crystal	symmetry	method	Sommerfeld coefficient [mJ/(mol K²)]
CoCu₂	Cmcm	PBEsol+DMFT	45.51